PbMg4S3Se2 (space group C2/m, no. 12) by PBEsol → volume of the conventional unit cell (Z = 2) 405.9 Å³